r²SCAN gives WB6 (Pmmm) a net magnetic moment of 0.00 μB per atom. r2SCAN+rVV10 predicts that C15H9NO6 (P2_1/m) has a mean Bader basin volume (C) of 10.0 Å³, a mean Bader basin volume (H) of 5.5 Å³, a mean Bader basin volume (O) of 16.1 Å³ and a mean Bader basin volume (N) of 7.9 Å³. dielectric-dependent PBE0 predicts that a gallium nitride channel with an amorphous silicon nitride dielectric (remark: a learned potential made the glass) has a calculated insulator gap of 4.655 eV. r²SCAN gives K5TlF6 (C2/m) an electrons per atom (filled shells, K 3p) of 6.0, a band centre from the valence band top (filled shells, K 3p) of -11.17 eV, an electrons per atom (filled shells, Tl 6s) of 1.8, a band centre from the valence band top (filled shells, Tl 6s) of -2.49 eV, an electrons per atom (filled shells, Tl 6p) of 0.5 and a band centre from the valence band top (filled shells, Tl 6p) of -2.18 eV. r²SCAN gives CrB-type YSi (Cmcm) a mean on site force constant (Y) of 128 N/m and a mean on site force constant (Si) of 122 N/m. r²SCAN gives Zr6Co2In (Immm) an electrons per atom (filled shells, In 5p) of 2.6 and a band centre from the Fermi level (filled shells, In 5p) of -2.35 eV. r2SCAN with HSE06 band edges predicts that the point defect V_{O} in CaAl2SiO6 (Cc) (on the 4a site, fractional coordinates 0.37, 0.22, 0.08) (remark: further charges may be stable) has a transition level above valence band (+2/+1) of 3.85 eV, a transition level below conduction band (+2/+1) of 2.79 eV, a transition level above valence band (+1/0) of 4.03 eV and a transition level below conduction band (+1/0) of 2.62 eV. r²SCAN predicts that LaMgAu4Ga2 (R-3m) has a mean Bader charge (La) of 1.70 e, a mean Bader charge (Mg) of 1.63 e, a mean Bader charge (Au) of -1.04 e and a mean Bader charge (Ga) of 0.42 e.